## trigonal MnFeF<sub>6</sub> (manganese iron fluoride) in P-3, trigonal
r2SCAN+U results
conventional cell volume (Z = 3): 360.0 Å³
volume per atom: 15.00 Å³

## hexagonal Hf<sub>3</sub>ZrN<sub>2</sub> (hafnium zirconium nitride) in P6<sub>3</sub>/mmc, hexagonal
r²SCAN results
cell volume V: 185.2 Å³
number of formula units Z: 2

## rhombohedral MgTiN<sub>2</sub> (magnesium titanium nitride) in R-3m, rhombohedral
r²SCAN results
unit cell volume (hexagonal axes): 117.2 Å³
number of formula units Z: 3

## hexagonal LaNiSb (lanthanum nickel antimonide) in P6<sub>3</sub>/mmc, hexagonal
r²SCAN results
unit cell volume: 143.0 Å³
number of formula units Z: 2
volume per atom: 23.83 Å³

## hexagonal Pd<sub>2</sub>BiTe (palladium bismuth telluride) in P-6m2, hexagonal
MACE-MPA-0 (machine-learned potential) results
unit cell volume: 90.80 Å³
number of formula units Z: 1
volume per atom: 22.70 Å³

## MgYRh2Si2 in P-3m1
MACE-MPA-0 (machine-learned potential) results
unit cell volume: 102.3 Å³
number of formula units Z: 1

## cubic intermetallic V<sub>6</sub>IrAl in Pm-3, cubic
AM05 results
unit-cell volume: 106.0 Å³
number of formula units Z: 1
volume per atom: 13.25 Å³

## monoclinic Mn<sub>2</sub>Hf<sub>2</sub>Ta<sub>3</sub>O<sub>13</sub> (manganese hafnium tantalum oxide) in C2/m, monoclinic
GGA-PBE results
cell volume (40 atoms): 545.6 Å³

## Zn2SnGeAsSb3 in P1
CHGNet 0.3.0 (machine-learned potential) results
volume of the conventional unit cell: 232.9 Å³
number of formula units Z: 1

## tetragonal SrMgLiSi<sub>2</sub> (strontium magnesium lithium silicide) in P4<sub>2</sub>/mmc, tetragonal
DFT-LDA results
unit-cell volume (10 atoms): 205.1 Å³

## monoclinic CaCH<sub>2</sub>S<sub>3</sub>Cl in C2/m, monoclinic
SevenNet-0 (machine-learned potential) results
remark: doubtful: it relaxed to a cell whose proportions differ from the given one's by over 8%
unit-cell volume (32 atoms): 631.1 Å³
volume per atom: 19.72 Å³

## tetragonal intermetallic CrPdAu<sub>2</sub> in P4/mmm, tetragonal
GGA-PBEsol results
volume of the unit cell (Z = 1): 62.50 Å³

## tetragonal intermetallic Mg<sub>4</sub>AgCu in I422, tetragonal
r2SCAN+rVV10 results
unit cell volume: 227.5 Å³
number of formula units Z: 2

## NbTi2SiC4 in P3m1
GGA-PBEsol results
cell volume V: 99.45 Å³
number of formula units Z: 1
volume per atom: 12.43 Å³

## monoclinic As<sub>5</sub>BiSb<sub>2</sub>Te<sub>6</sub> in Pm, monoclinic
r²SCAN results
unit cell volume (Z = 1): 416.1 Å³

## orthorhombic Mg<sub>3</sub>ZnS<sub>4</sub> (magnesium zinc sulfide) in Cmmm, orthorhombic
GGA-PBE results
unit cell volume: 281.0 Å³
number of atoms in the cell: 16
volume per atom: 17.56 Å³

## PbTe in P63/mmc
WC results
cell volume V (Z = 2): 165.9 Å³

## trigonal ScAl<sub>3</sub>N<sub>4</sub> (scandium aluminum nitride) in P3m1, trigonal
GGA-PBEsol results
conventional cell volume (8 atoms): 90.86 Å³

## tetragonal GeMgTe<sub>2</sub> in P4/mmm, tetragonal
PET-MAD-S 1.6 (machine-learned potential) results
cell volume: 106.4 Å³
number of atoms in the cell: 4

## Ge3Si3N8 in Pm
PET-OMAD-S+D3(BJ) (machine-learned potential) results
volume of the conventional unit cell: 157.6 Å³
number of atoms in the cell: 14

## trigonal Ge<sub>3</sub>MoN<sub>3</sub> in P-3m1, trigonal
r²SCAN results
cell volume (Z = 2): 187.3 Å³

## monoclinic Cd<sub>4</sub>GeSe<sub>6</sub> in Cc, monoclinic
r²SCAN results
conventional cell volume: 1194 Å³
number of formula units Z: 4
volume per atom: 27.13 Å³

## HgInSbTe in R3m
r2SCAN+rVV10 results
cell volume (hexagonal axes): 417.1 Å³
number of formula units Z: 3

## Ag2Zn2In2TeSe5 in P1
r²SCAN results
volume of the unit cell: 325.8 Å³
number of atoms in the cell: 12
volume per atom: 27.15 Å³